First-principles data

With PBEsol, we obtain for Ga4AsSb3 (space group R3m) a unit cell volume (hexagonal axes) of 650.3 Å³ and a number of atoms in the cell of 24.
Calculations on AgInSe2 (silver indium selenide) (space group Pmn2_1) with HSE06 yield a volume of the conventional unit cell (Z = 2) of 229.2 Å³.
Calculations on Ir3NiSi2 (space group P-4m2) with PBEsol yield a cell volume V of 84.64 Å³, a number of formula units Z of 1 and a volume per atom of 14.11 Å³.
Calculations on CsInF3 (space group Fm-3m) with r²SCAN+rVV10 yield a volume of the conventional unit cell (40 atoms) of 808.0 Å³.
With PBEsol, we obtain for Cu3SbSe4 (space group I-42m) a conventional cell volume of 354.4 Å³, a number of formula units Z of 2 and a volume per atom of 22.15 Å³.
Calculations on SnGe7Se8 (space group Cm) with r²SCAN+rVV10 yield a conventional cell volume (32 atoms) of 773.2 Å³ and a volume per atom of 24.16 Å³.
Calculations on Ba2Cu(OH)6 (barium hexahydroxocuprate(II)) (space group P2_1/c) with r2SCAN yield a conventional cell volume (30 atoms) of 324.9 Å³.
With MACE-MPA-0 (machine-learned potential), we obtain for Na4PdPtAs4 (space group C2/m) a unit cell volume of 456.2 Å³, a number of atoms in the cell of 20 and a volume per atom of 22.81 Å³.
With r2SCAN, we obtain for Sc5Pd2Bi (space group I4/mcm) a cell volume of 689.6 Å³ and a number of formula units Z of 4.
With r2SCAN, we obtain for SrCePt2As2 (space group P-3m1) a cell volume V of 136.1 Å³, a number of formula units Z of 1 and a volume per atom of 22.68 Å³.
Calculations on Pb2ZnTe3 (space group Immm) with r²SCAN+rVV10 yield a conventional cell volume of 365.1 Å³ and a number of formula units Z of 2.
With r2SCAN, we obtain for Ta5Nb7 (space group Cmmm) a unit cell volume (24 atoms) of 432.5 Å³ and a volume per atom of 18.02 Å³.
With r2SCAN, we obtain for YHfGe2N5 (space group Pnma) a unit-cell volume of 508.7 Å³ and a number of formula units Z of 4.
With PET-OMAD-S (machine-learned potential), we obtain for Nb2WSi3C6 (space group P3m1) a cell volume V of 143.1 Å³ and a number of atoms in the cell of 12.
Calculations on Ti3GeO8 (space group C222) with r2SCAN yield a volume of the conventional unit cell (24 atoms) of 269.8 Å³.
Calculations on PrMn4Fe2Ge6 (space group Cmm2) with PBE yield a unit cell volume (Z = 2) of 384.0 Å³ and a volume per atom of 14.77 Å³.
Calculations on MnSn2 (space group I4/mcm) with rVV10 yield a cell volume V (Z = 4) of 244.4 Å³ and a volume per atom of 20.37 Å³.
Calculations on Pd3Si2 (space group R-3m) with r²SCAN+SOC yield a unit cell volume (hexagonal axes) of 214.7 Å³ and a number of formula units Z of 3.
With r2SCAN, we obtain for TbAu6Zn6 (space group Immm) a unit cell volume of 433.2 Å³ and a number of atoms in the cell of 26.
Calculations on Ge3As2Te6 (space group C2/m) with rev-vdW-DF2 yield a volume of the conventional unit cell of 615.6 Å³ and a number of atoms in the cell of 22.
Calculations on AgRhIO6 (space group P-31c) with r2SCAN yield a volume of the unit cell of 227.5 Å³ and a number of formula units Z of 2.
With PBEsol, we obtain for CoNi3GeSi3 (space group Imm2) a volume of the conventional unit cell of 370.6 Å³ and a number of atoms in the cell of 32.
With LDA, we obtain for K2SnCd2Te4 (space group C2/m) a unit cell volume of 579.7 Å³ and a number of formula units Z of 2.
With r2SCAN, we obtain for AgMg2PuO6 (space group R3) a conventional cell volume (hexagonal axes, Z = 3) of 367.5 Å³ and a volume per atom of 12.25 Å³.
With PET-MAD-S 1.6 (machine-learned potential), we obtain for TaTe4 (tantalum tetratelluride) (space group P4/mcc) a volume of the unit cell (10 atoms) of 302.9 Å³ and a volume per atom of 30.29 Å³.
Calculations on SrPbGe2O6 (space group Fm-3m) with vdW-DF3-opt2 yield a unit cell volume of 453.8 Å³ and a number of atoms in the cell of 40.
Calculations on TaCoNiPt (space group F-43m) with LDA yield a unit cell volume (16 atoms) of 203.5 Å³ and a volume per atom of 12.72 Å³.
With r²SCAN+rVV10, we obtain for Tl3BiO3 (space group Cm) a unit cell volume of 321.6 Å³ and a number of atoms in the cell of 14.
Calculations on Sn2As2Te5 (space group P-3m1) with r²SCAN+rVV10 yield a unit cell volume of 267.7 Å³ and a number of formula units Z of 1.
Calculations on Cd2MnTe3 (space group P3m1) with r²SCAN+rVV10 yield a unit cell volume of 200.6 Å³, a number of atoms in the cell of 6 and a volume per atom of 33.44 Å³.
Calculations on L11 PtCu (space group R-3m) with PBEsol yield a cell volume (hexagonal axes, 6 atoms) of 80.81 Å³.
With HSE06, we obtain for BeZrO3 (space group R-3c) a unit-cell volume (hexagonal axes) of 317.1 Å³ and a number of formula units Z of 6.